First-principles data

Task: estimate the HSE result for K₆ZnS₄ (potassium zinc sulfide) (P6₃mc).
Answer: calculated minimum direct band gap 2.99 eV and calculated E_g (with SOC) 2.98 eV